First-principles data

According to r2SCAN, HfGe (Pnma) has a unit-cell volume of 145.2 Å³, a number of atoms in the cell of 8 and a volume per atom of 18.15 Å³.
At the r2SCAN level, Rb₂SiH₆ (Fm-3m) shows a unit-cell volume (Z = 4) of 532.2 Å³ and a volume per atom of 14.78 Å³.
At the r2SCAN+rVV10 level, CsGaS₂-mC16 shows a unit-cell volume of 482.4 Å³ and a number of formula units Z of 4.
According to r2SCAN, beta-LiPb (Pm-3m) has a unit-cell volume of 44.27 Å³ and a number of atoms in the cell of 2.
According to PET-MAD-S 1.6 (machine-learned potential), cubic RbCdF3 (Pm-3m) has a unit-cell volume of 85.63 Å³, a number of formula units Z of 1 and a volume per atom of 17.13 Å³.
At the r2SCAN level, Fe₂Rh₃Si (R-3m) shows a unit-cell volume (hexagonal axes, Z = 6) of 481.7 Å³ and a volume per atom of 13.38 Å³.
At the PBEsol level, NiSc₂SnO₆ (P-6m2) shows a unit-cell volume of 116.4 Å³ and a number of atoms in the cell of 10.
At the SG4 level, Li₂Al₂SeTe₃ (C2) shows a unit-cell volume (16 atoms) of 441.6 Å³.
At the r2SCAN level, Pd7Cd (Fm-3m) shows a unit-cell volume (Z = 4) of 491.3 Å³.
At the r2SCAN+D3(BJ) level, HfZrTiS₆ (P3m1) shows a unit-cell volume of 192.7 Å³ and a number of formula units Z of 1.
According to HSE06, Sr2Pd2Ag (Immm) has a unit-cell volume (Z = 2) of 249.6 Å³.
At the SevenNet-0 (machine-learned potential) level, MgCaO₂ (R-3m) shows a unit-cell volume (hexagonal axes) of 142.9 Å³ and a number of atoms in the cell of 12.
At the PET-OMat-S (machine-learned potential) level, MnFeSe2 (P-3m1) shows a unit-cell volume (Z = 1) of 64.77 Å³ and a volume per atom of 16.19 Å³.
According to MACE-MPA-0 (a learned potential that was trained on PBE), at its own relaxed structure and not DFT's, NdPt2 (Fd-3m) has a unit-cell volume of 475.9 Å³ and a number of formula units Z of 8.
At the PBEsol level, GeSb₂Te₄ (I-4m2) shows a unit-cell volume of 429.5 Å³ and a number of atoms in the cell of 14.
According to HSE06+D3(BJ), TaWS₃Te (P3m1) has a unit-cell volume of 113.3 Å³ and a number of atoms in the cell of 6.
According to PET-OMat-S (machine-learned potential), Lu2SiSe (P4/mmm) has a unit-cell volume (Z = 1) of 91.48 Å³.
At the r2SCAN level, SrIr₂Si₂ (P4/nmm) shows a unit-cell volume (Z = 2) of 176.1 Å³.
At the PBEsol level, Fe₅Sb₄ (Imm2) shows a unit-cell volume of 285.1 Å³ and a number of atoms in the cell of 18.
According to PBE+D3(BJ), Mg₂CaHgO₄ (R3m) has a unit-cell volume (hexagonal axes, Z = 3) of 281.2 Å³.
At the r2SCAN level, WSiC2 (P3m1) shows a unit-cell volume (Z = 1) of 46.63 Å³.
At the r2SCAN level, La₃Co₂Ga₂N₃ (I4/mmm) shows a unit-cell volume (20 atoms) of 335.2 Å³.
At the r2SCAN level, Na₃Mn₂TiSe₆ (C2/m) shows a unit-cell volume of 519.4 Å³, a number of formula units Z of 2 and a volume per atom of 21.64 Å³.
According to r2SCAN+rVV10, AgIn₄SnSe₈ (R3m) has a unit-cell volume (hexagonal axes, Z = 3) of 1113 Å³ and a volume per atom of 26.51 Å³.
At the r2SCAN level, Cd₂NiC₁₀N₄O₈H₁₄Cl₄ (P-1) shows a unit-cell volume (Z = 1) of 525.9 Å³.
According to SevenNet-0+D3(BJ) (machine-learned potential), SiO2 (I41/amd) has a unit-cell volume (12 atoms) of 102.6 Å³.
According to PET-OMat-S (machine-learned potential), Sr2FeO3 (Immm) has a unit-cell volume of 185.1 Å³ and a number of formula units Z of 2.
At the r2SCAN level, Y₄SnGe₂ (I-42d) shows a unit-cell volume of 730.8 Å³, a number of formula units Z of 4 and a volume per atom of 26.10 Å³.
At the r2SCAN level, NaLiY2Se4 (Cm) shows a unit-cell volume of 388.0 Å³ and a number of atoms in the cell of 16.
According to LDA, Na₂GeN₂ (C2/m) has a unit-cell volume of 154.0 Å³ and a number of atoms in the cell of 10.
At the r2SCAN level, TaNi₄Al₅ (P4/mmm) shows a unit-cell volume of 126.7 Å³ and a number of atoms in the cell of 10.
At the mBEEF level, TaZrB4 (P6/mmm) shows a unit-cell volume (6 atoms) of 57.02 Å³.